Crystal & Symmetry & Method & Result \\
\hline
Pb$_{3}$Ta$_{2}$O$_{8}$ & C2 & PBEsol & volume of the conventional unit cell 388.6 Å³; number of atoms in the cell 26 \\
Mg$_{2}$VI$_{6}$ & P$\bar{3}$1m & r2SCAN+D3(BJ)-ATM & volume of the conventional unit cell 305.4 Å³; number of atoms in the cell 9 \\
Ca$_{2}$CoNpO$_{6}$ & P2$_{1}$/c & r2SCAN+U & volume of the conventional unit cell (Z = 2) 253.0 Å³ \\
Ti$_{3}$SnO$_{8}$ & Immm & PBEsol & volume of the conventional unit cell (Z = 2) 260.0 Å³; volume per atom 10.83 Å³ \\